{"formula": "CsBI4", "sg": "Pnma", "xc": "HSE06", "theoretical energy gap [eV]": 3.51}
{"formula": "magnesium zinc selenide MgZnSe2", "sg": "I-42d", "xc": "HSE06", "theoretical energy gap [eV]": 3.06}
{"formula": "In6N2P3As", "sg": "Cm", "xc": "r2SCAN-L", "theoretical energy gap [eV]": 0.00}
{"formula": "rubidium scandium selenide RbScSe2", "sg": "P-3m1", "xc": "r²SCAN", "theoretical energy gap [eV]": 1.81}
{"formula": "GaAlSeS", "sg": "P3m1", "xc": "LDA", "theoretical energy gap [eV]": 1.25}
{"formula": "potassium sodium sulfide KNaS", "sg": "P6_3/mmc", "xc": "HSE06", "theoretical energy gap [eV]": 3.28}
{"formula": "AcZrNbO6", "sg": "P2/m", "xc": "PBE0", "theoretical energy gap [eV]": 5.88}
{"formula": "He", "sg": "Pm-3n", "xc": "RS-DDH", "theoretical energy gap [eV]": 24.20}
{"formula": "NH4V3O7", "sg": "P-1", "xc": "r2SCAN+U+rVV10", "theoretical energy gap [eV]": 0.91}
{"formula": "Pb4Se3Te", "sg": "Pmmm", "xc": "optB88-vdW", "theoretical energy gap [eV]": 0.21}
{"formula": "AgPbZrNbO6", "sg": "R3", "xc": "HSE06", "theoretical energy gap [eV]": 4.04}
{"formula": "protactinium plutonium sulfide PaPuS3", "sg": "Pnma", "xc": "HSE06", "theoretical energy gap [eV]": 0.00}